Task: estimate the DFT-HSE06 result for BeHg2MgTe4 (I-4).
Answer: cell volume V 497.4 Å³ and number of formula units Z 2

Task: estimate the DFT-r2SCAN result for MgGaRhO4 (P4122).
Answer: unit-cell volume 292.6 Å³, number of formula units Z 4 and volume per atom 10.45 Å³

Q: What does DFT-r2SCAN give for La5Ge3 (C2/m)?
A: The unit cell volume is 975.4 Å³ and the number of atoms in the cell is 32.

Q: What does PET-OMat-S (machine-learned potential) give for Ba2Ru2RhAuB4 (C222)?
A: The unit-cell volume is 365.1 Å³ and the number of formula units Z is 2.

Q: What does DFT (LDA) give for V6PN2 (P-31c)?
A: The volume of the conventional unit cell is 201.3 Å³ and the number of formula units Z is 2.

Task: estimate the DFT-PBE result for LiLa2FeO6 (P2_1/c).
Answer: cell volume V 232.4 Å³ and number of formula units Z 2

Q: What does PET-OMAD-S (machine-learned potential) give for Mg2Cd3S4Se (Imm2)?
A: The cell volume V is 489.8 Å³ and the number of formula units Z is 2.

Q: What does DFT-r2SCAN give for NbSn2 (Fddd)?
A: The unit-cell volume (Z = 16) is 1081 Å³.

Q: What does PET-MAD-S 1.6 (machine-learned potential) give for β-Ti3Au (Pm-3n)?
A: The cell volume V (Z = 2) is 132.8 Å³.

Task: estimate the r2SCAN+rVV10 result for BaGe2Te2F2 (R3m).
Answer: cell volume (hexagonal axes) 533.8 Å³, number of formula units Z 3 and volume per atom 25.42 Å³

Task: estimate the DFT-r2SCAN result for Ta4Os2C (Fd-3m).
Answer: conventional cell volume 1702 Å³ and number of formula units Z 16

Task: estimate the SevenNet-l3i5 (machine-learned potential) result for ScCoTe (F-43m).
Answer: unit cell volume (12 atoms) 222.8 Å³ and volume per atom 18.57 Å³

Task: estimate the DFT (LDA) result for tetragonal Pb3O4.
Answer: cell volume V (Z = 4) 499.5 Å³ and volume per atom 17.84 Å³

Task: estimate the RPBE result for Hf2Ta3C5 (R-3m).
Answer: unit cell volume (hexagonal axes) 355.8 Å³ and number of formula units Z 3

Q: What does DFT-PBEsol give for RhNiCuAl3 (Amm2)?
A: The unit cell volume (12 atoms) is 156.0 Å³.

Q: What does DFT-r2SCAN give for V2CuC (P6_3/mmc)?
A: The unit cell volume (Z = 2) is 90.64 Å³.

Task: estimate the rigid-ion Morse (force field) result for Ba3SrSn2O8 (Cm) (remark: doubtful).
Answer: cell volume 449.4 Å³ and number of formula units Z 2

Task: estimate the DFT (LDA) result for cubic CdSe (F-43m).
Answer: cell volume (Z = 4) 220.3 Å³

Q: What does PET-MAD-S 1.6 (machine-learned potential) give for Ag2YTe2F (Cmmm)?
A: The unit cell volume is 315.0 Å³ and the number of atoms in the cell is 12.

Q: What does DFT-r2SCAN give for Y2Ir3Si4 (Cmce)?
A: The unit-cell volume is 585.0 Å³, the number of formula units Z is 4 and the volume per atom is 16.25 Å³.

Q: What does DFT-HSE06 give for MgZn2WAs4 (I-42m)?
A: The conventional cell volume (16 atoms) is 385.3 Å³.

Q: What does DFT-r2SCAN give for LaZn3Al (I4mm)?
A: The conventional cell volume (Z = 2) is 197.1 Å³ and the volume per atom is 19.71 Å³.

Q: What does PET-OMat-S (machine-learned potential) give for Cs2SnI6 double perovskite?
A: The unit-cell volume is 1754 Å³, the number of atoms in the cell is 36 and the volume per atom is 48.71 Å³.

Task: estimate the DFT-r2SCAN result for Pd3CuAg2 (Cmmm).
Answer: unit cell volume 362.9 Å³ and number of formula units Z 4